beta-gallium mononitride by PW91 → cell volume 96.96 Å³, number of formula units Z 4, volume per atom 12.12 Å³
monoclinic W<sub>3</sub>NiB<sub>4</sub> in Cm by GGA-PBEsol → unit cell volume (Z = 2) 158.3 Å³
orthorhombic U<sub>4</sub>P<sub>3</sub>Se in Pmmm by r²SCAN → unit cell volume (8 atoms) 188.5 Å³
monoclinic Zr<sub>4</sub>YN<sub>4</sub> in C2/m by r²SCAN+rVV10 → unit cell volume 250.2 Å³, number of formula units Z 2
rhombohedral RePm<sub>6</sub>O<sub>12</sub> in R-3 by r²SCAN → unit-cell volume (hexagonal axes, 57 atoms) 844.7 Å³
tetragonal sulfurous anhydride in P4<sub>1</sub>2<sub>1</sub>2 by r²SCAN+D3(BJ) → unit cell volume 230.2 Å³, number of formula units Z 4
tetragonal RuSr<sub>2</sub>Se<sub>4</sub> in I4/mmm by MACE-MPA-0 (machine-learned potential) → unit cell volume (14 atoms) 376.1 Å³
CsRbK2Zn2O4 in Amm2 by LDA → unit cell volume 424.6 Å³, number of formula units Z 2
monoclinic BiSbSTe<sub>2</sub> in P2/m by rVV10 → unit cell volume 319.6 Å³, number of formula units Z 2
FePd5Al2 in Pbam by r²SCAN → unit-cell volume 228.3 Å³, number of atoms in the cell 16
Ti2ZnN in P63/mmc by PET-MAD-S 1.6 (machine-learned potential) → unit cell volume (8 atoms) 102.8 Å³
cubic InCuIrZr in F-43m by optB86b-vdW → unit cell volume (Z = 4) 271.5 Å³
Cs2ZnSnTe4 in I-42m by r²SCAN+rVV10 → cell volume (16 atoms) 600.8 Å³, volume per atom 37.55 Å³
Dy2NiSi2 in C2/m by r²SCAN+rVV10 → cell volume 370.6 Å³, number of atoms in the cell 20
tetragonal Hg<sub>2</sub>Pd<sub>5</sub>Mg in I4/mmm by r²SCAN → unit cell volume 261.0 Å³, number of formula units Z 2
HfZr5N4 in C2/m by r²SCAN → unit cell volume 289.4 Å³, number of formula units Z 2
InGa2P2Sb in Cm by HSE → volume of the conventional unit cell 296.3 Å³, number of formula units Z 2
MnP-type palladium monogermanide in Pnma by GGA-PBEsol → unit-cell volume (Z = 4) 126.6 Å³
rhombohedral Fe<sub>7</sub>Si<sub>6</sub> in R-3 by r²SCAN → cell volume V (hexagonal axes, Z = 6) 795.6 Å³
HfTiB2 in Pmc21 by r²SCAN → unit-cell volume 94.40 Å³, number of formula units Z 2
GeTa3C3Sn in Amm2 by HSE → cell volume (16 atoms) 267.7 Å³
trigonal Sc<sub>2</sub>YS<sub>3</sub> in P-3m1 by r²SCAN → cell volume V (6 atoms) 113.1 Å³, volume per atom 18.85 Å³
orthorhombic Sc<sub>2</sub>SiP in Cmcm by r²SCAN+rVV10 → unit cell volume 295.4 Å³, number of formula units Z 4, volume per atom 18.46 Å³
trigonal InGa<sub>2</sub>N<sub>3</sub> in P-3m1 by GGA-PBEsol → cell volume 62.73 Å³, number of formula units Z 1